DFT results

When Co on Cu's site in Cu2InGaTe2Se2 (C2) (site 2b at 0 0.27 0.5, in the growth that favours it most) is calculated with r2SCAN+rVV10 with HSE06 band edges (remark: further charges may be stable), the energy of defect formation with the Fermi level at the gap centre is 0.37 eV.
We ran r²SCAN on Zr₃NiIr₂Ga₃ intermetallic (P6̄2m) and found that its magnitude of e²qQ/h at the Ni site is 15.1 MHz, its highest Ni NQR frequency is 7.57 MHz, its principal EFG component V_zz at the Ga site is 4.08 ×10²¹ V/m², its (V_xx − V_yy)/V_zz at the Ga site is 0.72, its magnitude of e²qQ/h at the Ga site is 16.9 MHz and its highest Ga NQR frequency is 9.13 MHz.
When Mg₂Pd₃Al intermetallic (Cmmm) is calculated with r²SCAN, the single-crystal elastic constant C11 is 191 GPa, the single-crystal elastic constant C12 is 60.1 GPa, the single-crystal elastic constant C13 is 109 GPa, the single-crystal elastic constant C22 is 190 GPa, the single-crystal elastic constant C23 is 108 GPa and the single-crystal elastic constant C33 is 132 GPa.
When RhAl7 (P4/mmm) is calculated with PET-OMAD-S (machine-learned potential), the lowest zone-centre optic mode frequency (negative when imaginary) is -28.22 cm^-1.
When Hf₂SnC MAX phase is calculated with r²SCAN, the ε′(633 nm) is 3.4 and the imaginary dielectric function ε_2(633 nm) is 16.
We ran r²SCAN on Mg₁₂RhZn₆ intermetallic (R3̄) and found that its single-crystal elastic constant C11 is 100 GPa, its single-crystal elastic constant C12 is 43.1 GPa, its single-crystal elastic constant C13 is 27.6 GPa, its single-crystal elastic constant C33 is 91.0 GPa, its single-crystal elastic constant C44 is 17.4 GPa and its single-crystal elastic constant C14 is 4.6 GPa.
We ran PBEsol on MgCd₂S₂Te (P3m1) and found that its enthalpy of formation is -0.72 eV atom⁻¹.
When C16H10FNOS (P-1) is calculated with r2SCAN+rVV10, the K/μ is 2.63, the v_l is 3.48 km/s, the transverse wave speed c_T is 1.75 km/s, the v_m is 1.96 km/s, the T_Debye is 264 K and the theoretical minimum κ_L is 0.79 W/mK.
When Mn₂P₂O₇ (P2₁/c) is calculated with PBEsol (remark: doubtful), the effective mass of electrons is 2.89 m0.
We ran r2SCAN+U on the nickel platinum oxide NiPtO₄ (Cmmm) (at 300 K) and found that its frequency at 50% cumulative lattice thermal conductivity is 110 cm^-1 and its frequency at 90% cumulative lattice thermal conductivity is 203 cm^-1.
We ran r2SCAN+rVV10 with HSE06 band edges on R-3c LaAlO3(10-14) on Fm-3m CeO2(110) and found that its valence-band offset (LaAlO₃ minus CeO₂) is 0.15 eV and its conduction-band offset (LaAlO₃ minus CeO₂) is 1.91 eV.
We ran PET-OMat-S (machine-learned potential) on Fe₅GaPb₂ intermetallic (I4/mmm) and found that its bulk modulus B is 79 GPa.
When Co2Ir (P-3m1) is calculated with r²SCAN, the D_calc is 14.05 g/cm³, the cohesion energy is 5.44 eV atom⁻¹ and the electronic DOS g(E_F) is 0.90 per eV per atom.
We ran r²SCAN on Ca₂PdCu₃Ga₄ intermetallic (P4̄m2) and found that its principal EFG component V_zz at the Ca site is 0.64 ×10²¹ V/m², its (V_xx − V_yy)/V_zz at the Ca site is 0.03, its magnitude of e²qQ/h at the Ca site is 0.631 MHz, its highest Ca NQR frequency is 0.135 MHz, its principal EFG component V_zz at the Pd site is 1.06 ×10²¹ V/m² and its (V_xx − V_yy)/V_zz at the Pd site is 0.00.
When Ge at the As position in Th3P4-type Pa₃As₄ (1 in 16) is calculated with PBEsol, the substitutional energy is 1.00 eV.
We ran r²SCAN on a (101)-oriented La₅CuTi₂O₇S₅ surface (Pnma) (terminated by S (out of LaS), with La (out of LaS) and OS beneath) and found that its outward displacement of the outermost S atoms relative to the slab centre is 0.05 Å.
We ran HSE06 + SOC on PbSn3Te4 (Cmmm) and found that its thermopower S (undoped, a direction, 300 K) is 26 μV K⁻¹, its thermopower S (undoped, a direction, 600 K) is 38 μV K⁻¹, its thermopower S (undoped, a direction, 900 K) is 58 μV K⁻¹, its intrinsic Seebeck coefficient along the b axis at 300 K is 37 μV K⁻¹, its intrinsic Seebeck coefficient along the b axis at 600 K is 45 μV K⁻¹ and its intrinsic Seebeck coefficient along the b axis at 900 K is 66 μV K⁻¹.
When HfAu intermetallic (P4/nmm) is calculated with r²SCAN, the ρ_a(300 K) is 13 μΩ-cm and the c-axis resistivity at 300 K is 26 μΩ-cm.
When P at the Si position in ZnGa₂SiAs₄ (I4̄2m) is calculated with r2SCAN with HSE06 band edges, the charge-state transition level (+1/0) referenced to the VBM is 1.22 eV, the charge-state transition level (+1/0) under the CBM is 0.46 eV, the charge-state transition level (0/−1) referenced to the VBM is 1.41 eV and the charge-state transition level (0/−1) under the CBM is 0.27 eV.
When a random alloy of Ti0.875Hf0.125O2 (Pbca) is calculated with HSE06, the calculated fundamental gap including spin–orbit effects is 3.98 eV and the calculated E_g bowing factor is 1.45 eV.
When a film of orthorhombic perovskite BaTiO₃ (010) on Al₂TiO₅ (010) is calculated with r2SCAN+rVV10 with HSE06 band edges, the valence-band offset (BaTiO₃ minus Al₂TiO₅) is 0.40 eV and the conduction-band offset (BaTiO₃ minus Al₂TiO₅) is -0.81 eV.
When electrons in AgScSe2 (P-3m1) is calculated with r2SCAN + SOC (remark: The undoped crystal's own electrons and holes change the coefficient by 10 μV/K or more up to 10¹⁸ per cm³ at 900 K, and the second set's often at heavier doping and lower temperature too. Those values hang on the gap, and on giving electrons and holes the same relaxation time. r2SCAN usually makes a gap too narrow. HSE06 gives these bands a gap of 1.38 eV), the peak thermoelectric power factor per relaxation time at 300 K is 13 ×10¹⁰ W/(m K² s), the peak thermoelectric power factor per relaxation time at 600 K is 43 ×10¹⁰ W/(m K² s) and the peak thermoelectric power factor per relaxation time at 900 K is 76 ×10¹⁰ W/(m K² s).
When Ba at the La position in magnesium lanthanum silicide MgLa₂Si₂ (P4/mbm) (1 in 12) is calculated with LDA (remark: doubtful: it includes the strain energy of another functional's geometry), the substitutional energy is 1.15 eV.
When Li at the Cd position (site 2 of 2) in magnesium cadmium selenide MgCdSe₂ (Cm) (1 in 8) is calculated with r²SCAN, the a-axis lattice constant is 14.17 Å, the unit cell dimension b is 4.225 Å, the c-axis length is 7.381 Å, the mean dopant–neighbour distance over the 4 closest atoms is 2.554 Å and the volumetric strain based on volume per atom is -1.125 %.
When C₁₆H₁₄Ag₄I₅N (Pc) is calculated with r2SCAN+rVV10, the conduction-band effective mass along b is 2.9 m0.
We ran r2SCAN+rVV10 on the rubidium yttrium telluride RbYTe₄ (P4/nbm) and found that its VBM-referenced center of mass of the occupied Te 5p partial DOS is -3.03 eV.
When SiCP₂ (P1) is calculated with r²SCAN, the D_calc is 2.647 g/cm³, the mean distance to the closest neighbouring atom is 1.903 Å, the a-axis lattice constant is 5.538 Å, the unit cell dimension b is 6.502 Å and the c-axis length is 7.827 Å.
When Ti₂AlN (0001) grown on trigonal La₂O₃ (0001) is calculated with r2SCAN+rVV10 (remark: this method failed a lab check: work of separation), the W_sep is 2.24 J/m².
We ran r2SCAN with HSE06 band edges on O vacancy in Ca9CdO10 (C2/m) (site 8j at 0.25 0.1 0.25) (remark: further charges may be stable) and found that its ZPL energy for electron capture by the +2 charge state is 2.85 eV, its lattice relaxation energy for electron capture by the +2 charge state is 0.75 eV, its average vibrational quantum for electron capture by a centre of charge +2 is 49 meV, its lower limit on the Huang–Rhys factor for electron capture by a center of charge +2 is 15.4, its classical barrier for electron capture by multiphonon emission at a center of charge +2 is 1.46 eV and its PL peak position for radiative electron capture by the +2 charge state is 2.09 eV.
When the titanium vanadium gallium nitride TiVGaN (P6₃mc) (no spin) is calculated with r²SCAN, the enthalpy of formation is -1.09 eV atom⁻¹.
We ran r2SCAN + SOC on mobile holes (h⁺) in calcium tin fluoride CaSn₂F₆ (P1̄) and found that its peak thermoelectric power factor per relaxation time at 300 K is 10 ×10¹⁰ W/(m K² s), its peak thermoelectric power factor per relaxation time at 600 K is 16 ×10¹⁰ W/(m K² s) and its peak thermoelectric power factor per relaxation time at 900 K is 17 ×10¹⁰ W/(m K² s).
We ran BEEF-vdW on MgScPt intermetallic (Cmcm) and found that its Debye temperature Θ_D from the average sound velocity is 274.9 K.